{"formula": "InGaZnO4", "sg": "P2/m", "case": "W on In's site next to interstitial F, an ordered alloy", "xc": "PBE0", "remark": "F_i can rearrange into a lower defect", "association energy ((W_{In}–F_{i})^{•} formed from W_{In}^{••} + F_{i}′, positive means attraction) [eV]": 1.19}
{"formula": "wurtzite gallium nitride", "case": "Li_{Ga}–C_{N} center", "xc": "HSE06", "remark": "C_N–Li_Ga can rearrange into a lower defect", "association energy ((C_{N}–Li_{Ga})^{•} formed from C_{N}^{•} + Li_{Ga}^{×}, positive means attraction) [eV]": 3.13, "association energy ((C_{N}–Li_{Ga})′′ formed from C_{N}′ + Li_{Ga}′, positive means attraction) [eV]": 0.33}
{"formula": "ferroelectric orthorhombic hafnium oxide", "case": "Sc_{Hf}–Sc_{Hf} center", "xc": "HSE06", "association energy ((Sc_{Hf}–Sc_{Hf})^{×} formed from Sc_{Hf}^{×} + Sc_{Hf}^{×}, positive means attraction) [eV]": 1.05, "association energy ((Sc_{Hf}–Sc_{Hf})′′ formed from Sc_{Hf}′ + Sc_{Hf}′, positive means attraction) [eV]": -0.17}
{"formula": "zinc-blende gallium arsenide", "case": "V_{As}–Sn_{Ga} center", "xc": "r²SCAN", "remark": "Sn_Ga–v_As can rearrange into a lower defect; v_As can rearrange into a lower defect", "association energy ((Sn_{Ga}–V_{As})^{••} formed from Sn_{Ga}^{•} + V_{As}^{•}, positive means attraction) [eV]": 0.72, "association energy ((Sn_{Ga}–V_{As})^{×} formed from Sn_{Ga}^{•} + V_{As}′, positive means attraction) [eV]": 1.01}
{"formula": "bixbyite indium oxide", "sg": "Ia-3", "case": "Ge_{In}–F_{O} center", "xc": "r²SCAN", "association energy ((F_{O}–Ge_{In})^{••} formed from F_{O}^{•} + Ge_{In}^{•}, positive means attraction) [eV]": -0.26}
{"formula": "α-Al2O3", "sg": "R-3c", "case": "Ge on Al's site next to interstitial O", "xc": "HSE06", "association energy (E_F = E_v + E_g/2, positive means attraction) [eV]": 0.50, "association energy (neutral defects, positive means attraction) [eV]": 1.69}
{"formula": "hexagonal lanthanum oxide", "case": "Y_{La}–N_{O} center", "xc": "HSE06", "remark": "the host may rearrange around N_O–Y_La(+4); N_O(+4) may not be converged", "association energy ((N_{O}–Y_{La})^{••••} formed from N_{O}^{••••} + Y_{La}^{×}, positive means attraction) [eV]": 0.47}
{"formula": "monoclinic zirconia", "sg": "P21/c", "case": "Ti_{Zr}–Sc_{Zr} center", "xc": "HSE06", "association energy ((Sc_{Zr}–Ti_{Zr})^{×} formed from Sc_{Zr}^{×} + Ti_{Zr}^{×}, positive means attraction) [eV]": 0.08, "association energy ((Sc_{Zr}–Ti_{Zr})′ formed from Sc_{Zr}′ + Ti_{Zr}^{×}, positive means attraction) [eV]": 0.10, "association energy ((Sc_{Zr}–Ti_{Zr})′′ formed from Sc_{Zr}′ + Ti_{Zr}′, positive means attraction) [eV]": -0.16}
{"formula": "4H-silicon carbide", "sg": "P63mc", "case": "P_{Si}–Cl_{C} center", "xc": "r²SCAN", "association energy ((Cl_{C}–P_{Si})^{•••} formed from Cl_{C}^{••} + P_{Si}^{•}, positive means attraction) [eV]": -0.36, "association energy ((Cl_{C}–P_{Si})^{••} formed from Cl_{C}^{•} + P_{Si}^{•}, positive means attraction) [eV]": 0.96, "association energy ((Cl_{C}–P_{Si})^{•} formed from Cl_{C}^{×} + P_{Si}^{•}, positive means attraction) [eV]": 1.22, "association energy ((Cl_{C}–P_{Si})^{×} formed from Cl_{C}′ + P_{Si}^{•}, positive means attraction) [eV]": 1.49}
{"formula": "quartz (silica)", "sg": "P3221", "case": "O_{i}–H_{i} center", "xc": "r²SCAN", "association energy ((H_{i}–O_{i})^{•} formed from H_{i}^{•} + O_{i}^{×}, positive means attraction) [eV]": 0.43, "association energy ((H_{i}–O_{i})^{×} formed from H_{i}^{•} + O_{i}′, positive means attraction) [eV]": 2.31, "association energy ((H_{i}–O_{i})′ formed from H_{i}^{•} + O_{i}′′, positive means attraction) [eV]": 4.09}